Calculated properties

At the r2SCAN+rVV10 level, K2NaNpSe4 (P2/m) shows a cohesive energy of 3.75 eV atom⁻¹, a mass density of 4.70 g/cm³ and a formation energy per atom including spin-orbit coupling of -1.423 eV atom⁻¹.

At the PET-MAD-S 1.6+D3(BJ) (machine-learned potential) level, a neutral H interstitial in CdSnSe2 (P-1) (24-atom cell, from the pure elements) shows a formation energy E_f of 1.2 eV.

According to r2SCAN+rVV10 with HSE06 band edges, antisite Au on the Ag sublattice in silver tetrachloroaurate (AgAuCl4) (C2/c) (in equilibrium with the phases into which the crystal would decompose) has a formation energy at the VBM for charge state +1 of 0.13 eV, a formation energy at the VBM for charge state 0 of 0.63 eV and a formation energy at the VBM for charge state -1 of 2.74 eV.

According to GGA-PBEsol, TiRh2 (Cmmm) (-0.5% biaxial strain in the (001) plane) has a density of states within about 0.2 eV of the Fermi energy of 0.694 states/eV per atom, an E(ε) − E(0) of 0.759 meV per atom and an average in-plane normal stress (+ tensile, − compressive) of -1.777 GPa.

At the r2SCAN+rVV10 level, SbAs (R3m) shows a formation energy from the elements of 0.0 eV atom⁻¹.

According to r2SCAN+rVV10, Ba2ZnSbS5 (Cmc2_1) has a ⟨V_Bader⟩(Ba) of 25.7 Å³, a ⟨V_Bader⟩(Zn) of 13.6 Å³, a ⟨V_Bader⟩(Sb) of 18.1 Å³ and a ⟨V_Bader⟩(S) of 28.9 Å³.

At the r²SCAN level, WCoNi2 (I-4m2) shows a 450 nm reflectance of 62 %, a 550 nm reflectance of 60 %, a 633 nm reflectance of 59 % and a 650 nm reflectance of 58 %.

At the HSE12s level, L12 TiAl3 (Pm-3m) (+1% uniaxial strain along [110], other dimensions held) shows a lowest zone-center optical phonon frequency (negative if imaginary) of 265.4 cm^-1.

According to r2SCAN+U, the (110) surface of Ca2WO5 (Pna21) has a surface ionization energy of 5.9 eV.

At the HSE level, TiGeO4 (I-4m2) (-3.6% biaxial strain in the (110) plane) shows a lowest zone-center optical phonon frequency (negative if imaginary) of 180.8 cm^-1.

According to r2SCAN+rVV10 shifted to the HSE06 gap, Rb2KBiBr6 (P21/c) has a 589 nm refractive index along an indicatrix axis inclined at 8° to a of 1.93, a n(589 nm) nearly ⊥ ab of 1.93 and a n (E ∥ b, λ = 589 nm) of 1.94.

At the r²SCAN level, BaCaSn4 (F-43m) shows a mass density of 5.89 g/cm³.

According to r2SCAN+rVV10, UOIBr2 (C2/m) has an absolute value of the spin moment μ_S at the U site (SOC included) of 0.87 Bohr magnetons.

At the r²SCAN level, Mg6AgZn (I4/mmm) shows an unscreened Drude plasma energy of 7.08 eV, a minimum unscreened plasma energy over polarizations of 6.84 eV, a lowest plasmon energy of 10.73 eV, a plasmonic quality factor −ε_1/ε_2 at 633 nm of 2.0, an α_s (opaque sample) of 14 % and a T_lum (film thickness 10 nm) of 19 %.

According to HSE06+D3, arsenic(V) chloride (AsCl5) (C2/m) (at 0.5 GPa) has a theoretical smallest valence-to-conduction band gap at the same k-point of 2.336 eV.

According to r²SCAN, substitutional Al on Ge or Si sites at the Ge/Si(111) interface (1.95×10¹⁴ per cm²) has an energy on the substitutional site in the interior of Si relative to the main interface site of 0.60 eV, a relative energy ΔE (Si site, Si atomic layer 6, main interface site = 0) of 0.59 eV, an energy at the substitutional site in the third Si atomic layer relative to the main interface site of 0.53 eV, a ΔE (substituting for Si in Si atomic layer 2, relative to the main interface site) of 0.45 eV, an energy difference ΔE for Si-site substitution in the first Si atomic layer, measured from the main interface site of 0.32 eV and an energy difference ΔE for Ge-site substitution in the first Ge atomic layer, measured from the main interface site of 0.10 eV.

At the r²SCAN level, a S-for-O substitution in Cs2Rb2OBr2 (I4/mmm) (1 in 5) shows a substitution energy of 0.8 eV.

At the r²SCAN level, Mg(NO3)3 (Cc) shows a magnetisation μ_0M of 0.067 T and a spin polarization at the Fermi level of -100 %.

At the LDA level, TlAl3P4 (P3m1) shows a V/N of 21 A^3/atom.

According to HSE, SnS2O6F2 (P21/c) has a theoretical smallest direct band-gap energy E_g,dir of 5.80 eV.

At the r2SCAN+rVV10 level, C5H6O7U (P2_1) shows a H–O nearest-neighbor distance of 0.99 angstrom, a H–C nearest-neighbor distance of 1.09 angstrom, a C–O nearest-neighbor distance of 1.25 angstrom and a U–O nearest-neighbor distance of 1.77 angstrom.

According to r2SCAN+rVV10, Fm-3m Cu(100) on P4/nmm ThOTe(001) (remark: this method failed a lab check: work of separation) has a work of separation W_sep of 1.04 J/m².

According to r²SCAN, La3B2 (P4/mbm) has a V/N of 23 A^3/atom.

According to r²SCAN, Pd12PtAg3 (P4/mmm) has a magnetisation μ_0M of 0.18 T and a spin polarization at the Fermi level of -37 %.

At the r2SCAN+rVV10 level, Ca6Te5 (C2/m) (at 600 K) shows an intragrain lattice thermal conductivity along a for a grain size of 100 nm of 1.7 W/m·K, a lattice thermal conductivity κ_L of an individual 100 nm crystallite along the b axis of 1.5 W/m·K and a κ_L along c in a single 100 nm grain of 1.7 W/m·K.

According to r2SCAN with spin–orbit coupling, zirconium trisulphide (ZrS3) (Cmcm) (remark: The undoped crystal's own electrons and holes change the coefficient by 10 μV/K or more up to 10¹⁸ per cm³ at 900 K, and the second set's often at heavier doping and lower temperature too. Those values hang on the gap, and on giving electrons and holes the same relaxation time. r2SCAN usually makes a gap too narrow. HSE06 gives these bands a gap of 1.82 eV) has an a-axis Seebeck coefficient α_a (undoped, T = 900 K) of -426 uV/K, a thermoelectric power of the undoped crystal parallel to the b axis at 900 K of -458 uV/K and a S_c (undoped, 900 K) of -304 uV/K.

At the HSE level, the As vacancy in cadmium diarsenide (CdAs2) (I4_122) shows a charge-state transition level (+/0) referenced to the VBM of 0.93 eV and a donor ionization energy (+/0) of 0.00 eV.

At the r2SCAN+U+rVV10 level, In4VCl6 (P4/mnc) shows a magnitude of e²qQ/h at the V site of 1.21 MHz and a highest nuclear quadrupole resonance frequency of vanadium of 0.258 MHz.

At the r²SCAN level, Y12Ni5Al (Immm) shows a V/N of 25 A^3/atom.

At the r²SCAN level, K2TaNbO6 (P4mm) shows a conduction-band density-of-states effective mass of 0.95 m0, a N_C (300 K) of 2.3e+19 cm^-3, a spacing of the two lowest CBs of 0.32 eV, a hole effective mass of 1.7 m0, a density-of-states mass m_d* for holes of 3.7 m0 and a VB effective density of states at 300 K of 1.8e+20 cm^-3.

According to r²SCAN, ThHf2Fe9 (R-3m) has a mass density of 10.23 g/cm³, an energy above the lowest-energy combination of other phases of 5 meV per atom, a cohesive energy of 5.18 eV atom⁻¹ and an electronic density of states at the Fermi level N(E_F) of 0.55 per eV per atom.

According to r²SCAN, the (110) surface of Ag2MgGeTe4 (I-4) has a surface energy σ of 0.4 J/m².